Computed values

crystal  space group  functional  unit-cell volume [Å³]  number of formula units Z
AgGaAsBr  Cc  SevenNet-0 (machine-learned potential)  444.5  4